{"formula": "CaNi2P2", "sg": "I4/mmm, tetragonal", "case": "same cell size and shape as YNi2P2", "xc": "PBEsol", "phonon-limited resistivity at 300 K [μΩ cm]": 12}
{"formula": "monoclinic thorium dicarbide", "xc": "r2SCAN", "bulk modulus [GPa]": 123}